Calculated properties

Compound; Method; Interface energy [J/m²]
FeCo2Si on 6H-SiC(0001); r2SCAN; 3.42